Sr9Cu2Zn4O14 [C2/m], Zn vacancy, Wyckoff 4i, at 0.39 0 0.8 in direct coordinates by r²SCAN with HSE06 band edges (remark: further charges may be stable) → FWHM at 300 K of the luminescence from electron capture by a centre of charge -1 0.53 eV
MgCdGe2As4 [I-4], As vacancy by r²SCAN+rVV10 with HSE06 band edges → FWHM at 300 K of the luminescence from electron capture by a centre of charge 0 0.24 eV
Ca2Al2O5 [Fmmm], Al vacancy, site 8g at 0.32 0 0 by r²SCAN with HSE06 band edges → FWHM at 300 K of the luminescence from electron capture by a centre of charge -2 0.75 eV
Ta2Pt3Se8 [Pbam], Pt-on-Ta antisite defect by r²SCAN with HSE06 band edges → FWHM at 300 K of the luminescence from electron capture by a centre of charge +1 0.27 eV
cation-ordered rock-salt lithium orthoniobate, Ti substitutional on Nb by r²SCAN with HSE06 band edges (remark: further charges may be stable) → FWHM at 300 K of the luminescence from electron capture by a centre of charge 0 0.68 eV
ordered Ga0.25Al0.75P [P-43m], Ga vacancy by r²SCAN with HSE06 band edges (remark: further charges may be stable) → emission linewidth at 300 K for hole capture by the -2 charge state 0.23 eV
olivine-type magnesium thioaluminate, interstitial S by r²SCAN with HSE06 band edges → emission linewidth at 300 K for hole capture by the -2 charge state 0.53 eV
Ag2AlBS4 [I-4], Ni substitutional on Al by r²SCAN with HSE06 band edges → FWHM at 300 K of the luminescence from electron capture by a centre of charge 0 0.27 eV
ZnIn2Se2S2 [P1], N on S's site, site 1a at 0.35 0.37 0.25 by r²SCAN+rVV10 with HSE06 band edges → FWHM at 300 K of the luminescence from electron capture by a centre of charge 0 0.38 eV
ordered Mg0.5Zn0.5Se [Pmn2_1], Se-on-Zn antisite defect by r²SCAN+rVV10 with HSE06 band edges → emission linewidth at 300 K for hole capture by the -1 charge state 0.52 eV
ordered In0.5Al0.5N [Pna2_1], C substitutional on N, Wyckoff position 4a (0.1, 0.15, 0.41) by r²SCAN with HSE06 band edges → emission linewidth at 300 K for hole capture by the -1 charge state 0.40 eV
SrAgSF [P4/nmm], S vacancy by r²SCAN with HSE06 band edges (remark: further charges may be stable; The perfect crystal gains by a distortion that a defect or a carrier set off in another calculation, so it is probably unstable at 0 K, and these numbers are for the undistorted form) → FWHM at 300 K of the luminescence from electron capture by a centre of charge +1 0.42 eV
ZrRhSb [F-43m], N substitutional on Sb by r²SCAN with HSE06 band edges → emission linewidth at 300 K for hole capture by the -2 charge state 0.23 eV
SrZnAsF [P4/nmm], As on F's site by r²SCAN with HSE06 band edges → FWHM at 300 K of the luminescence from electron capture by a centre of charge +1 0.34 eV
LiTa3O8 [C2/c], N on O's site, site 8f at 0.12 0.32 0.08 by r²SCAN with HSE06 band edges → FWHM at 300 K of the luminescence from electron capture by a centre of charge 0 0.73 eV
Ba2WO5 [Pnma], O vacancy, Wyckoff position 4a (0, 0, 0) by r²SCAN with HSE06 band edges (remark: further charges may be stable) → emission linewidth at 300 K for hole capture by the +1 charge state 0.70 eV
ordered Ga0.2Al0.8P [Imm2], Cr substitutional on Ga by r²SCAN with HSE06 band edges → FWHM at 300 K of the luminescence from electron capture by a centre of charge +1 0.30 eV
rock-salt magnesium selenide, Fe substitutional on Mg by r²SCAN with HSE06 band edges → FWHM at 300 K of the luminescence from electron capture by a centre of charge +1 0.35 eV
BaSi2O5 (barium disilicate) [Pnma], O vacancy, Wyckoff 8d, x = 0.09, y = 0.04, z = 0.76 by r²SCAN with HSE06 band edges (remark: further charges may be stable) → FWHM at 300 K of the luminescence from electron capture by a centre of charge +1 0.85 eV
CdGeN2 (cadmium germanium nitride) [I-42d], Mn substitutional on Ge by r²SCAN with HSE06 band edges → FWHM at 300 K of the luminescence from electron capture by a centre of charge +2 0.42 eV
AlTaO4 (aluminum tantalate) [C2/m], interstitial O by r²SCAN with HSE06 band edges (remark: further charges may be stable) → emission linewidth at 300 K for hole capture by the -2 charge state 0.69 eV